Computed values

1. melt-quenched amorphous tantalum aluminum oxide (Al/(Ta+Al) = 0.06): r²SCAN+rVV10 (remark: a learned potential made the glass) vibrational entropy S_vib at room temperature 2.43 k_B per atom, ZPE 72.6 meV per atom
2. amorphous Fe78P22: r2SCAN (remark: a learned potential made the glass) vibrational entropy S_vib at room temperature 3.38 k_B per atom, ZPE 40.4 meV per atom
3. melt-quenched amorphous zinc indium tungsten oxide (In/(Zn+In+W) = 0.39, W/(Zn+In+W) = 0.16): r²SCAN+rVV10 (remark: a learned potential made the glass) vibrational entropy S_vib at room temperature 2.75 k_B per atom, ZPE 62.5 meV per atom
4. melt-quenched amorphous BSiAlON (28.1 at.% B, 8.3 at.% Si, 7.5 at.% Al, 28 at.% O and 28 at.% N): r²SCAN+rVV10 (remark: a learned potential made the glass) vibrational entropy S_vib at room temperature 1.29 k_B per atom, ZPE 125 meV per atom
5. a-Fe–Co–B (81 at.% Fe, 9 at.% Co and 10 at.% B): r2SCAN (remark: a learned potential made the glass) vibrational entropy S_vib at room temperature 3.24 k_B per atom, ZPE 42.9 meV per atom
6. melt-quenched amorphous silicon sodium zinc oxide (Na/(Si+Na+Zn) = 0.15, Zn/(Si+Na+Zn) = 0.05): r²SCAN+rVV10 (remark: a learned potential made the glass) vibrational entropy S_vib at room temperature 1.90 k_B per atom, ZPE 97.9 meV per atom
7. amorphous Ta51Te49 oxide: r²SCAN+rVV10 (remark: a learned potential made the glass) vibrational entropy S_vib at room temperature 2.65 k_B per atom, ZPE 67.2 meV per atom
8. melt-quenched amorphous tin indium silicon oxide (In/(Sn+In+Si) = 0.19, Si/(Sn+In+Si) = 0.07): r²SCAN+rVV10 (remark: a learned potential made the glass) vibrational entropy S_vib at room temperature 2.36 k_B per atom, ZPE 70.2 meV per atom
9. melt-quenched amorphous Ti-Hf-O (cation ratio Ti:Hf = 85:15): r²SCAN+rVV10 (remark: a learned potential made the glass) vibrational entropy S_vib at room temperature 2.10 k_B per atom, ZPE 74.0 meV per atom
10. melt-quenched amorphous niobium tantalum oxide (Nb0.67Ta0.33O2.5): r²SCAN+rVV10 (remark: a learned potential made the glass) vibrational entropy S_vib at room temperature 2.38 k_B per atom, ZPE 71.8 meV per atom
11. melt-quenched amorphous tantalum aluminum oxide (Al/(Ta+Al) = 0.17): r²SCAN+rVV10 (remark: a learned potential made the glass) vibrational entropy S_vib at room temperature 2.36 k_B per atom, ZPE 74.4 meV per atom
12. amorphous Si95B5 oxynitride with 95% N: r²SCAN+rVV10 (remark: a learned potential made the glass) vibrational entropy S_vib at room temperature 1.182 k_B per atom, ZPE 113 meV per atom
13. melt-quenched amorphous aluminum titanium oxide (Ti/(Al+Ti) = 0.4): r²SCAN+rVV10 (remark: a learned potential made the glass) vibrational entropy S_vib at room temperature 1.74 k_B per atom, ZPE 84.4 meV per atom
14. a-TaIr (atomic ratio Ta:Ir = 50:50): r2SCAN (remark: a learned potential made the glass; some cells are partly ordered) vibrational entropy S_vib at room temperature 4.82 k_B per atom, ZPE 23.6 meV per atom
15. melt-quenched amorphous aluminum zirconium oxide (Zr/(Al+Zr) = 0.28): r²SCAN+rVV10 (remark: a learned potential made the glass) vibrational entropy S_vib at room temperature 1.77 k_B per atom, ZPE 84.3 meV per atom
16. melt-quenched amorphous aluminum strontium oxide (Sr/(Al+Sr) = 0.4): r²SCAN+rVV10 (remark: a learned potential made the glass) vibrational entropy S_vib at room temperature 2.30 k_B per atom, ZPE 75.7 meV per atom
17. a-Fe–Co–Y–B (55 at.% Fe, 20 at.% Co, 5 at.% Y and 20 at.% B): r2SCAN (remark: a learned potential made the glass) vibrational entropy S_vib at room temperature 3.08 k_B per atom, ZPE 47.5 meV per atom
18. melt-quenched amorphous Ti-Ge-O (cation ratio Ti:Ge = 90:10): r²SCAN+rVV10 (remark: a learned potential made the glass) vibrational entropy S_vib at room temperature 2.04 k_B per atom, ZPE 75.4 meV per atom
19. amorphous As24Se39Te37: r²SCAN+rVV10 (remark: a learned potential made the glass) vibrational entropy S_vib at room temperature 5.54 k_B per atom, ZPE 21.9 meV per atom
20. melt-quenched amorphous zirconium lanthanum yttrium oxide (La/(Zr+La+Y) = 0.28, Y/(Zr+La+Y) = 0.25): r²SCAN+rVV10 (remark: a learned potential made the glass) vibrational entropy S_vib at room temperature 2.59 k_B per atom, ZPE 60.6 meV per atom
21. melt-quenched amorphous In–Si–As–Se (14 at.% In, 19 at.% Si, 7 at.% As and 60 at.% Se): r²SCAN+rVV10 (remark: a learned potential made the glass) vibrational entropy S_vib at room temperature 4.55 k_B per atom, ZPE 33.1 meV per atom
22. melt-quenched amorphous zirconium lanthanum hafnium oxide (La/(Zr+La+Hf) = 0.31, Hf/(Zr+La+Hf) = 0.15): r²SCAN+rVV10 (remark: a learned potential made the glass) vibrational entropy S_vib at room temperature 2.57 k_B per atom, ZPE 62.2 meV per atom
23. a-Co–Zr (81 at.% Co and 19 at.% Zr): r2SCAN (remark: a learned potential made the glass) vibrational entropy S_vib at room temperature 3.88 k_B per atom, ZPE 32.8 meV per atom
24. melt-quenched amorphous Ga-In-Sn-O (cation ratio Ga:In:Sn = 47:29:24): r²SCAN+rVV10 (remark: a learned potential made the glass) vibrational entropy S_vib at room temperature 2.42 k_B per atom, ZPE 67.5 meV per atom
25. amorphous Fe82P13Zr5: r2SCAN (remark: a learned potential made the glass) vibrational entropy S_vib at room temperature 3.49 k_B per atom, ZPE 38.4 meV per atom
26. melt-quenched amorphous lanthanum titanium silicon oxide (Ti/(La+Ti+Si) = 0.37, Si/(La+Ti+Si) = 0.24): r²SCAN+rVV10 (remark: a learned potential made the glass) vibrational entropy S_vib at room temperature 2.35 k_B per atom, ZPE 74.1 meV per atom
27. melt-quenched amorphous hafnium silicon zirconium oxide (Hf0.59Si0.3Zr0.11O2): r²SCAN+rVV10 (remark: a learned potential made the glass) vibrational entropy S_vib at room temperature 2.20 k_B per atom, ZPE 78.6 meV per atom
28. melt-quenched amorphous Si0.869B0.131:H (16 at.% H, 2.262 g/cc): r²SCAN+rVV10 (remark: a learned potential made the glass) vibrational entropy S_vib at room temperature 2.07 k_B per atom, ZPE 90.2 meV per atom
29. melt-quenched amorphous Ge–Te–Se (34 at.% Ge, 20 at.% Te and 46 at.% Se): r²SCAN+rVV10 (remark: a learned potential made the glass) vibrational entropy S_vib at room temperature 5.02 k_B per atom, ZPE 26.2 meV per atom
30. melt-quenched amorphous aluminum magnesium oxide (Mg/(Al+Mg) = 0.3): r²SCAN+rVV10 (remark: a learned potential made the glass) vibrational entropy S_vib at room temperature 1.68 k_B per atom, ZPE 86.8 meV per atom
31. melt-quenched amorphous hafnium scandium magnesium oxide (Sc/(Hf+Sc+Mg) = 0.13, Mg/(Hf+Sc+Mg) = 0.05): r²SCAN+rVV10 (remark: a learned potential made the glass) vibrational entropy S_vib at room temperature 2.39 k_B per atom, ZPE 67.8 meV per atom
32. melt-quenched amorphous SiBON (32.2 at.% Si, 10.2 at.% B, 13.8 at.% O and 43.8 at.% N): r²SCAN+rVV10 (remark: a learned potential made the glass) vibrational entropy S_vib at room temperature 1.202 k_B per atom, ZPE 117 meV per atom